When scandium chloride (ScCl3) (space group R-3) is calculated with GGA-PBEsol, the calculated band gap is 3.87 eV.
We ran r2SCAN+rVV10 on the (0001) surface of Rb2Sr(SeO3)2 (space group R-3m) (against: water) and found that its surface semilocal ionisation energy is 5.31 eV and its surface semilocal electron affinity is 1.05 eV.
We ran r²SCAN on AgMnOTe (space group P4/nmm) and found that its field gradient Vzz (Ag) is 3.82 ×10²¹ V/m², its field gradient's asymmetry (Ag) is 0.00, its field gradient Vzz (Mn) is 4.14 ×10²¹ V/m², its field gradient's asymmetry (Mn) is 0.00, its quadrupole coupling size (Mn) is 33.0 MHz and its highest NQR line (Mn) is 9.90 MHz.
We ran RPBE on the (10-14) surface of HfTiN2 (space group R-3m) and found that its adsorption energy of O by RPBE is -0.85 eV, its adsorption energy of C by RPBE is 3.20 eV and its adsorption energy of C less that of O by RPBE is 4.05 eV.